Calculated properties

According to DFT-PBEsol, CTeZr3 (Cmcm, No. 63) has a total magnetic moment of 0.00 μB/formula unit.

According to DFT (LDA), AlCoRu (F-43m, No. 216) (remark: another spin order may be lower) has a total magnetic moment of 2.02 μB/formula unit.

According to r2SCAN+D4, O2Te (Fm-3m, No. 225) has a total magnetic moment of 0.00 μB/formula unit.

According to r2SCAN0, green phase BaCuDy2O5 (remark: in its own antiferromagnetic order; 4f moments left out) has a total magnetic moment of 0.00 μB/formula unit.

At the DFT-r2SCAN level, B2SnTeZr4 (P-6m2, No. 187) shows a total magnetic moment of 0.00 μB/formula unit.

According to HSE06+D3, AuO4S (Pbca, No. 61) has a total magnetic moment of 0.00 μB/formula unit.

At the DFT-r2SCAN level, Mn5NiSi6 (P21, No. 4) shows a total magnetic moment of 9.21 μB/formula unit.

According to DFT-r2SCAN, FeMn4Sb4 (Imm2, No. 44) has a total magnetic moment of 17.20 μB/formula unit.